DFT results

crystal, space group, method, result
monoclinic Sr2HoMoO6, #14, r2SCAN+U shifted to the HSE06 gap, long-wavelength refractive index 2.20; electronic dielectric constant 4.83; refractive index at 589 nm 1.72; birefringence Δn at long wavelengths 0.043; Δn(589 nm) 0.440; direct absorption onset at α = 1 μm⁻¹ 1.75 eV
BaHfWN4, P21/m, r2SCAN shifted to the HSE06 gap, long-wavelength refractive index 2.43; electronic dielectric constant 5.92; refractive index at 589 nm 2.55; birefringence Δn at long wavelengths 0.203; Δn(589 nm) 0.220; Abbe number (ν_d) 15